| Formula | Space group | Theory | Result |
|---|---|---|---|
| Ni3TiSc2 | Immm | DFT (r2SCAN) | states at the Fermi level per eV per atom of its element (Sc 3d) 0.55; states at the Fermi level per eV per atom of its element (Ti 3d) 0.59; states at the Fermi level per eV per atom of its element (Ni 3d) 0.21 |
| ZnCu4Y | P-6m2 | DFT (r2SCAN) | volume 14.9 Å³/atom |